Task: estimate the r2SCAN+rVV10 result for LaO(O2) (Pmmn).
Answer: cell volume V 108.0 Å³ and number of atoms in the cell 8

Q: What does DFT-r2SCAN give for Nd2Ni12P7 (neodymium nickel phosphide) (P-6)?
A: The volume of the unit cell is 263.8 Å³ and the number of formula units Z is 1.

Task: estimate the BLYP result for Cu2ZnBr4 (copper zinc bromide) (P-42m).
Answer: volume of the conventional unit cell 191.8 Å³ and number of formula units Z 1

Q: What does SevenNet-l3i5 (machine-learned potential) give for Ta4InPbC2 (Amm2)?
A: The volume of the conventional unit cell (16 atoms) is 257.9 Å³ and the volume per atom is 16.12 Å³.

Q: What does DFT (LDA) give for PuGa (Cmmm)?
A: The unit cell volume is 74.45 Å³ and the number of atoms in the cell is 4.

Q: What does DFT-PBEsol give for In6Al2N3As5 (R3m)?
A: The unit cell volume (hexagonal axes) is 1036 Å³ and the number of atoms in the cell is 48.

Task: estimate the r2SCAN+rVV10 result for CsNi2As2 (cesium nickel arsenide) (I4/mmm).
Answer: volume of the conventional unit cell 223.0 Å³ and number of formula units Z 2

Q: What does DFT-r2SCAN give for zircon-type ScVO4?
A: The volume of the conventional unit cell is 283.4 Å³ and the number of atoms in the cell is 24.